First-principles data

Q: What does r²SCAN+rVV10 give for BaAgTeCl (P4/nmm)?
A: The first-order pressure coefficient of the electronic gap is -46.5 meV/GPa, the computed volume deformation potential of the band gap a$_{V}$ is 1.78 eV, the computed volume deformation potential of the minimum direct band gap is 1.78 eV and the bulk modulus B is 38.3 GPa.